First-principles data

According to HSE06+D3, monoclinic Mo2S2SeTe5W2 (Cm, #8) (-1.5% biaxial strain in the (001) plane) has a longest distance from W to its first shell of neighbours of 2.700 Å and a strain normal to the (001) plane of 0.961 %.